Calculated properties

Pb2ZrTiO6 (I4mm), substitutional Na impurity at the Pb site (Na_Pb) by a hydrogen-like model (on r2SCAN's band mass) (remark: a hydrogen-like estimate) => defect's acceptor level, above the valence-band top 0.00 eV, defect's deepest level, from the nearer band edge 0.00 eV
Hg2WMoO8 (Pc), substitutional Na impurity at the Hg site (Na_Hg) by r2SCAN, against HSE06's band edges => defect's acceptor level, above the valence-band top 0.66 eV, defect's deepest level, from the nearer band edge 0.66 eV
Ga7AlAs8 (F-43m), substitutional Cu impurity at the Ga site (Cu_Ga) by r2SCAN, against HSE06's band edges => defect's acceptor level, above the valence-band top 0.14 eV, defect's deepest level, from the nearer band edge 0.62 eV
K4BeP2 (R-3m), substitutional Si impurity at the P site (Si_P) by r2SCAN, against HSE06's band edges => defect's acceptor level, above the valence-band top 1.71 eV
Be4Te3Se (P-4m2), substitutional Sb impurity at the Se site (Sb_Se) by r2SCAN, against HSE06's band edges => defect's acceptor level, above the valence-band top 0.92 eV, defect's deepest level, from the nearer band edge 0.92 eV
BeZnSi2As4 (I-4), substitutional Au impurity at the Zn site (Au_Zn) by r2SCAN, against HSE06's band edges => defect's acceptor level, above the valence-band top 0.25 eV, defect's deepest level, from the nearer band edge 0.25 eV
Ba3ScBi3 (Cmce), substitutional Mn impurity at the Sc site (Mn_Sc) by r2SCAN+rVV10, against HSE06's band edges => defect's acceptor level, above the valence-band top 0.25 eV, defect's deepest level, from the nearer band edge 0.25 eV